Calculated properties

With r²SCAN+rVV10, we obtain for mercuric bromoiodide (HgIBr) in No. 12 a unit cell volume of 427.2 Å³ and a number of formula units Z of 4.

Calculations on C2H2Cl2N2PbS2 in No. 19 with r²SCAN+rVV10 yield a unit cell volume of 744.9 Å³ and a number of formula units Z of 4.

With PBEsol, we obtain for La2Ni8AlGa in No. 187 a unit cell volume of 173.3 Å³ and a number of atoms in the cell of 12.

Calculations on SnGe in No. 186 with LDA yield a unit cell volume of 112.4 Å³ and a number of atoms in the cell of 4.

With r2SCAN, we obtain for Li29MgZnO(CN2)15(NH2) in No. 8 a unit cell volume of 1886 Å³ and a number of atoms in the cell of 160.

With r2SCAN, we obtain for KTcO(AsO4) in P-1 a unit cell volume of 207.7 Å³ and a number of formula units Z of 2.

With r2SCAN, we obtain for LiURuO6 in P-31c a unit cell volume of 204.7 Å³ and a number of atoms in the cell of 18.

Calculations on LaRh2In5 in No. 71 with r2SCAN yield a unit cell volume of 361.1 Å³ and a number of atoms in the cell of 16.

With optPBE-vdW, we obtain for LiNbO3-type zinc metatitanate in No. 161 a unit cell volume (hexagonal axes, Z = 6) of 320.3 Å³.

With HSE06, we obtain for Ti6O in No. 65 a unit cell volume (Z = 2) of 207.6 Å³.

With PBEsol, we obtain for Ga4AlSb5 in No. 160 a unit cell volume (hexagonal axes) of 857.9 Å³ and a number of formula units Z of 3.

Calculations on La2Ir4AuGe3 in No. 115 with r2SCAN yield a unit cell volume (Z = 1) of 191.4 Å³ and a volume per atom of 19.14 Å³.